Computed values

HSE06 gives Ir3RhSn2 in Pmn2_1 a unit-cell volume of 188.9 Å³ and a number of formula units Z of 2.